First-principles data

crystal, symmetry, theory, specific heat at constant volume at 298 K [J g⁻¹ K⁻¹]
monoclinic Na2CrF4, "P21/c, monoclinic", r2SCAN+U, 0.884
tetragonal PrZnSbO, "P4/nmm, tetragonal", r2SCAN meta-GGA, 0.266
chalcopyrite CuAlSe2, "I-42d, tetragonal", r2SCAN meta-GGA, 0.369
monoclinic LaEr3S6, "P21/m, monoclinic", r2SCAN meta-GGA, 0.278
tetragonal AlAsO4, "I-4, tetragonal", r2SCAN meta-GGA, 0.600
Sr3Fe3NbSi2O14, P321, r2SCAN+U, 0.526
K2ZrO3, Pnma, r2SCAN meta-GGA, 0.578
Sr6Sb2AsP, P21/c, r2SCAN+rVV10, 0.276